Calculated properties

We ran r2SCAN+rVV10 on Sc(OH)$_2$Cl (P2$_1$/m) and found that its unit-cell volume (12 atoms) is 124.2 Å³ and its volume per atom is 10.35 Å³.

We ran SOGGA on Ir$_2$Ni$_4$In$_2$BC (I4/mmm) and found that its cell volume (Z = 2) is 245.6 Å³.

We ran r²SCAN on Y$_2$ZnGeN$_4$ (I$\bar{4}$) and found that its volume of the conventional unit cell (16 atoms) is 231.5 Å³ and its volume per atom is 14.47 Å³.

We ran r²SCAN on Sr2Sc2Te5 (Pnma) and found that its unit cell volume (36 atoms) is 1171 Å³ and its volume per atom is 32.54 Å³.

We ran r²SCAN on BeCuGaSe$_3$ (Cm) and found that its unit-cell volume (12 atoms) is 242.5 Å³.

When AuGaS2 (P42/m) is calculated with MACE-MPA-0 (machine-learned potential), the unit cell volume (Z = 2) is 246.4 Å³.

We ran PET-MAD-S 1.6 (machine-learned potential) on ordered Ge$_{0.375}$Sn$_{0.375}$Si$_{0.25}$ (Cm) and found that its cell volume V is 447.4 Å³, its number of atoms in the cell is 16 and its volume per atom is 27.96 Å³.

We ran r²SCAN on Ba$_4$B$_2$ON$_4$ (Cmce) and found that its conventional cell volume is 844.8 Å³ and its number of atoms in the cell is 44.

When TlPu$_2$Cl$_6$ (P$\bar{3}$1m) is calculated with r2SCAN+rVV10, the volume of the unit cell is 296.4 Å³, the number of atoms in the cell is 9 and the volume per atom is 32.93 Å³.

When NaCa2GaO4 (I-42m) is calculated with vdW-DF3-opt1, the cell volume (Z = 2) is 229.9 Å³.

We ran SevenNet-l3i5 (machine-learned potential) on RbCN (R3m) and found that its cell volume (hexagonal axes, 9 atoms) is 203.3 Å³.

We ran r²SCAN on CuIr (P4/mmm) and found that its unit cell volume (Z = 1) is 26.11 Å³ and its volume per atom is 13.06 Å³.

We ran PBE on Mg$_2$Zn (P$\bar{6}$2m) and found that its unit cell volume is 118.1 Å³ and its number of formula units Z is 2.

When NpHO (R$\bar{3}$m) is calculated with r²SCAN, the cell volume V (hexagonal axes) is 252.0 Å³ and the number of formula units Z is 6.

We ran revPBE on Hg$_3$S$_2$Se (Cc) and found that its unit cell volume is 700.0 Å³, its number of atoms in the cell is 24 and its volume per atom is 29.16 Å³.

When ordered In$_{0.75}$Ga$_{0.25}$ (Pm$\bar{3}$m) is calculated with PET-OMAD-S (machine-learned potential), the unit-cell volume is 95.20 Å³ and the number of atoms in the cell is 4.